C1 Nb1 Se2 Ta1 (C2/m, monoclinic)
functional: BEEF-vdW
unit cell volume: 370.8 Å³
number of formula units Z: 4
volume per atom: 18.54 Å³